Within r2SCAN, K5SbO5 in C2 is found to have a principal component of the electric field gradient at the antimony site of 5.77 ×10²¹ V/m², an asymmetry parameter of the electric field gradient at Sb of 0.69, an absolute value of eQV_zz/h at the antimony nucleus of 75.7 MHz and a max. NQR freq. (Sb) of 21.1 MHz.

Within r2SCAN, AgO$_8$Pd$_4$ in R$\bar{3}$m, #166 is found to have a principal component of the electric field gradient at the silver site of -2.89 ×10²¹ V/m² and an asymmetry parameter of the electric field gradient at Ag of 0.00.

F$_{12}$Hf$_3$K$_2$O in R$\bar{3}$m, #166 was studied in r2SCAN, where its principal component of the electric field gradient at the hafnium site equals -18.2 ×10²¹ V/m², its asymmetry parameter of the electric field gradient at Hf equals 0.62, its absolute value of eQV_zz/h at the hafnium nucleus equals 1480 MHz, its max. NQR freq. (Hf) equals 304 MHz, its principal component of the electric field gradient at the oxygen site equals -0.147 ×10²¹ V/m² and its asymmetry parameter of the electric field gradient at O equals 0.00.

Within r2SCAN, AuCa in Cmcm, #63 is found to have a principal component of the electric field gradient at the calcium site of -0.32 ×10²¹ V/m², an asymmetry parameter of the electric field gradient at Ca of 0.97, an absolute value of eQV_zz/h at the calcium nucleus of 0.315 MHz and a max. NQR freq. (Ca) of 0.061 MHz.

Within r2SCAN, RaCrN3 in P21/m is found to have a principal component of the electric field gradient at the radium site of 11.5 ×10²¹ V/m², an asymmetry parameter of the electric field gradient at Ra of 0.84, a principal component of the electric field gradient at the chromium site of 1.30 ×10²¹ V/m², an asymmetry parameter of the electric field gradient at Cr of 0.10, an absolute value of eQV_zz/h at the chromium nucleus of 4.70 MHz and a max. NQR freq. (Cr) of 2.35 MHz.

LaYRh6B4 in Pmmm was studied in r2SCAN, where its principal component of the electric field gradient at the lanthanum site equals 36.3 ×10²¹ V/m², its asymmetry parameter of the electric field gradient at La equals 0.00, its absolute value of eQV_zz/h at the lanthanum nucleus equals 181 MHz, its max. NQR freq. (La) equals 38.7 MHz, its principal component of the electric field gradient at the yttrium site equals 9.23 ×10²¹ V/m² and its asymmetry parameter of the electric field gradient at Y equals 0.09.

Within r²SCAN+rVV10, CuPt-ordered As$_2$GaIn is found to have a principal component of the electric field gradient at the indium site of 0.52 ×10²¹ V/m², an asymmetry parameter of the electric field gradient at In of 0.00, an absolute value of eQV_zz/h at the indium nucleus of 9.67 MHz, a max. NQR freq. (In) of 1.61 MHz, a principal component of the electric field gradient at the gallium site of -1.19 ×10²¹ V/m² and an asymmetry parameter of the electric field gradient at Ga of 0.00.

Within r2SCAN, Cu$_3$O$_4$S$_4$Y$_4$ in I$\bar{4}$2m, #121 is found to have a principal component of the electric field gradient at the yttrium site of 6.60 ×10²¹ V/m², an asymmetry parameter of the electric field gradient at Y of 0.09, a principal component of the electric field gradient at the sulfur site of -5.80 ×10²¹ V/m², an asymmetry parameter of the electric field gradient at S of 0.48, an absolute value of eQV_zz/h at the sulfur nucleus of 9.73 MHz and a max. NQR freq. (S) of 5.05 MHz.

BiInS$_2$ in R$\bar{3}$m, #166 was studied in r²SCAN+rVV10, where its principal component of the electric field gradient at the indium site equals -1.84 ×10²¹ V/m², its asymmetry parameter of the electric field gradient at In equals 0.00, its absolute value of eQV_zz/h at the indium nucleus equals 34.4 MHz, its max. NQR freq. (In) equals 5.73 MHz and its asymmetry parameter of the electric field gradient at S equals 0.00.

Within r²SCAN+rVV10, CeKSe$_4$ in P4/nbm, #125 is found to have a principal component of the electric field gradient at the potassium site of -0.69 ×10²¹ V/m², an asymmetry parameter of the electric field gradient at K of 0.00, an absolute value of eQV_zz/h at the potassium nucleus of 1.00 MHz, a max. NQR freq. (K) of 0.502 MHz, a principal component of the electric field gradient at the selenium site of 54.1 ×10²¹ V/m² and an asymmetry parameter of the electric field gradient at Se of 0.08.

Within r2SCAN, Ba2Mg4InGa3 in P-4m2 is found to have a principal component of the electric field gradient at the barium site of 3.39 ×10²¹ V/m², an asymmetry parameter of the electric field gradient at Ba of 0.20, an absolute value of eQV_zz/h at the barium nucleus of 19.3 MHz, a max. NQR freq. (Ba) of 9.74 MHz, a principal component of the electric field gradient at the indium site of -13.5 ×10²¹ V/m² and an asymmetry parameter of the electric field gradient at In of 0.00.

NaNiO$_6$WY in P2$_1$, #4 was studied in r²SCAN+U, where its principal component of the electric field gradient at the sodium site equals -0.72 ×10²¹ V/m², its asymmetry parameter of the electric field gradient at Na equals 0.70, its absolute value of eQV_zz/h at the sodium nucleus equals 1.80 MHz, its max. NQR freq. (Na) equals 0.973 MHz, its principal component of the electric field gradient at the yttrium site equals -5.77 ×10²¹ V/m² and its asymmetry parameter of the electric field gradient at Y equals 0.36.

Zr3PdIn4 in P4/mmm was studied in r2SCAN, where its principal component of the electric field gradient at the palladium site equals 2.41 ×10²¹ V/m², its asymmetry parameter of the electric field gradient at Pd equals 0.00, its absolute value of eQV_zz/h at the palladium nucleus equals 38.5 MHz and its max. NQR freq. (Pd) equals 11.6 MHz.

Li2HgAlF8 in Cmmm was studied in r2SCAN, where its principal component of the electric field gradient at the lithium site equals -0.027 ×10²¹ V/m², its absolute value of eQV_zz/h at the lithium nucleus equals 0.026 MHz, its max. NQR freq. (Li) equals 0.014 MHz, its principal component of the electric field gradient at the aluminum site equals -1.91 ×10²¹ V/m² and its asymmetry parameter of the electric field gradient at Al equals 0.29.

RbKTeO3 in P-3 was studied in r2SCAN, where its principal component of the electric field gradient at the rubidium site equals 0.99 ×10²¹ V/m², its asymmetry parameter of the electric field gradient at Rb equals 0.00, its absolute value of eQV_zz/h at the rubidium nucleus equals 3.18 MHz, its max. NQR freq. (Rb) equals 1.59 MHz, its principal component of the electric field gradient at the tellurium site equals -38.7 ×10²¹ V/m² and its asymmetry parameter of the electric field gradient at Te equals 0.00.

CoF$_4$Na$_2$ in Pbam, #55 was studied in r²SCAN+U, where its principal component of the electric field gradient at the sodium site equals -0.68 ×10²¹ V/m², its asymmetry parameter of the electric field gradient at Na equals 0.86, its absolute value of eQV_zz/h at the sodium nucleus equals 1.71 MHz, its max. NQR freq. (Na) equals 0.956 MHz, its principal component of the electric field gradient at the cobalt site equals 8.95 ×10²¹ V/m² and its asymmetry parameter of the electric field gradient at Co equals 0.68.

Within r2SCAN, NbSc$_2$Zn in P4/mmm, #123 is found to have a principal component of the electric field gradient at the scandium site of -0.95 ×10²¹ V/m², an asymmetry parameter of the electric field gradient at Sc of 0.00, an absolute value of eQV_zz/h at the scandium nucleus of 5.06 MHz, a max. NQR freq. (Sc) of 1.09 MHz, a principal component of the electric field gradient at the niobium site of 2.00 ×10²¹ V/m² and an asymmetry parameter of the electric field gradient at Nb of 0.00.

Within r2SCAN, La$_3$Si$_7$Sr$_2$ in P$\bar{6}$2m, #189 is found to have a principal component of the electric field gradient at the strontium site of -0.62 ×10²¹ V/m², an asymmetry parameter of the electric field gradient at Sr of 0.00, an absolute value of eQV_zz/h at the strontium nucleus of 4.58 MHz, a max. NQR freq. (Sr) of 0.763 MHz, a principal component of the electric field gradient at the lanthanum site of 2.88 ×10²¹ V/m² and an asymmetry parameter of the electric field gradient at La of 0.08.

AgCu$_2$MnS$_4$ in I$\bar{4}$2m, #121 was studied in r2SCAN, where its principal component of the electric field gradient at the silver site equals 3.27 ×10²¹ V/m², its asymmetry parameter of the electric field gradient at Ag equals 0.00, its principal component of the electric field gradient at the copper site equals -0.78 ×10²¹ V/m², its asymmetry parameter of the electric field gradient at Cu equals 0.00, its absolute value of eQV_zz/h at the copper nucleus equals 4.13 MHz and its max. NQR freq. (Cu) equals 2.06 MHz.

TbCoC₂ in #38 was studied in r2SCAN, where its principal component of the electric field gradient at the cobalt site equals 8.69 ×10²¹ V/m², its asymmetry parameter of the electric field gradient at Co equals 0.25, its absolute value of eQV_zz/h at the cobalt nucleus equals 88.2 MHz, its max. NQR freq. (Co) equals 18.8 MHz, its principal component of the electric field gradient at the carbon site equals -2.80 ×10²¹ V/m² and its asymmetry parameter of the electric field gradient at C equals 0.94.

Within r2SCAN, HfS$_3$Sr in C2/m, #12 is found to have a principal component of the electric field gradient at the strontium site of -3.62 ×10²¹ V/m², an asymmetry parameter of the electric field gradient at Sr of 0.20, an absolute value of eQV_zz/h at the strontium nucleus of 26.7 MHz, a max. NQR freq. (Sr) of 4.43 MHz, a principal component of the electric field gradient at the hafnium site of -6.31 ×10²¹ V/m² and an asymmetry parameter of the electric field gradient at Hf of 0.84.

Within r²SCAN+rVV10, HI$_2$Sr in C2/m, #12 is found to have a principal component of the electric field gradient at the strontium site of 2.15 ×10²¹ V/m², an asymmetry parameter of the electric field gradient at Sr of 0.16, an absolute value of eQV_zz/h at the strontium nucleus of 15.9 MHz, a max. NQR freq. (Sr) of 2.64 MHz, a principal component of the electric field gradient at the hydrogen site of 3.07 ×10²¹ V/m² and an asymmetry parameter of the electric field gradient at H of 0.05.

Within r2SCAN, CInTiZr$_2$ in P4/mmm, #123 is found to have a principal component of the electric field gradient at the carbon site of -0.76 ×10²¹ V/m² and an asymmetry parameter of the electric field gradient at C of 0.00.

BeP2 in P41212 was studied in r2SCAN, where its principal component of the electric field gradient at the beryllium site equals 0.109 ×10²¹ V/m², its asymmetry parameter of the electric field gradient at Be equals 0.83, its absolute value of eQV_zz/h at the beryllium nucleus equals 0.140 MHz and its max. NQR freq. (Be) equals 0.077 MHz.

CsF$_6$ORe in P2$_1$/c, #14 was studied in r2SCAN, where its principal component of the electric field gradient at the cesium site equals 3.70 ×10²¹ V/m², its asymmetry parameter of the electric field gradient at Cs equals 0.54, its absolute value of eQV_zz/h at the cesium nucleus equals 0.307 MHz, its max. NQR freq. (Cs) equals 0.064 MHz, its principal component of the electric field gradient at the rhenium site equals -31.7 ×10²¹ V/m² and its asymmetry parameter of the electric field gradient at Re equals 0.03.

Al$_3$Hf$_3$NiPd$_2$ in P$\bar{6}$2m, #189 was studied in r2SCAN, where its principal component of the electric field gradient at the aluminum site equals -0.80 ×10²¹ V/m², its asymmetry parameter of the electric field gradient at Al equals 0.93, its absolute value of eQV_zz/h at the aluminum nucleus equals 2.83 MHz and its max. NQR freq. (Al) equals 0.757 MHz.

Within r2SCAN, Ca$_3$SrZn$_4$ in P4/mmm, #123 is found to have a principal component of the electric field gradient at the strontium site of 0.56 ×10²¹ V/m², an asymmetry parameter of the electric field gradient at Sr of 0.00, an absolute value of eQV_zz/h at the strontium nucleus of 4.13 MHz, a max. NQR freq. (Sr) of 0.688 MHz, a principal component of the electric field gradient at the zinc site of 0.71 ×10²¹ V/m² and an asymmetry parameter of the electric field gradient at Zn of 0.64.

Within r²SCAN+rVV10, C4H10O2SSn in Pnma is found to have a principal component of the electric field gradient at the tin site of -39.7 ×10²¹ V/m², an asymmetry parameter of the electric field gradient at Sn of 0.84, a principal component of the electric field gradient at the sulfur site of -17.6 ×10²¹ V/m², an asymmetry parameter of the electric field gradient at S of 0.79, an absolute value of eQV_zz/h at the sulfur nucleus of 29.6 MHz and a max. NQR freq. (S) of 16.3 MHz.

Within r2SCAN, Rb₃LiZn₂F₉ in #164 is found to have a principal component of the electric field gradient at the lithium site of -0.03 ×10²¹ V/m², a principal component of the electric field gradient at the zinc site of 0.71 ×10²¹ V/m², an asymmetry parameter of the electric field gradient at Zn of 0.00, an absolute value of eQV_zz/h at the zinc nucleus of 2.09 MHz and a max. NQR freq. (Zn) of 0.626 MHz.

Rb$_2$Te$_3$V in P$\bar{1}$, #2 was studied in r²SCAN+rVV10, where its principal component of the electric field gradient at the vanadium site equals 4.80 ×10²¹ V/m², its asymmetry parameter of the electric field gradient at V equals 0.68, its absolute value of eQV_zz/h at the vanadium nucleus equals 6.04 MHz and its max. NQR freq. (V) equals 1.23 MHz.

Within r2SCAN, CaGa$_2$N$_2$Sr in P4mm, #99 is found to have a principal component of the electric field gradient at the strontium site of 6.48 ×10²¹ V/m², an asymmetry parameter of the electric field gradient at Sr of 0.00, an absolute value of eQV_zz/h at the strontium nucleus of 47.8 MHz, a max. NQR freq. (Sr) of 7.97 MHz, a principal component of the electric field gradient at the calcium site of 2.43 ×10²¹ V/m² and an asymmetry parameter of the electric field gradient at Ca of 0.00.

Within r2SCAN, As$_2$Mn$_2$Yb in P$\bar{3}$m1, #164 is found to have a principal component of the electric field gradient at the manganese site of -1.25 ×10²¹ V/m², an asymmetry parameter of the electric field gradient at Mn of 0.00, an absolute value of eQV_zz/h at the manganese nucleus of 9.94 MHz, a max. NQR freq. (Mn) of 2.98 MHz, a principal component of the electric field gradient at the arsenic site of -0.33 ×10²¹ V/m² and an asymmetry parameter of the electric field gradient at As of 0.00.